DFT results

| crystal | symmetry | theory | result |
|---|---|---|---|
| Ti4Re3Pt | Im-3m | PBE | volume of the unit cell 243.5 Å³; number of formula units Z 2 |
| Sc5MoS9 | R3 | r2SCAN | cell volume (hexagonal axes, Z = 12) 3715 Å³; volume per atom 20.64 Å³ |